Calculated properties

Crystal & Functional & Energy above the quartz form [kJ/mol per T] \\
\hline
cancrinite-type SiO2 at 3 bar and 365 K & PBE-D3(BJ) & 10.4 \\